Calculated properties

1. Y2NiGe [P21/m]: r²SCAN volume of the conventional unit cell (8 atoms) 173.9 Å³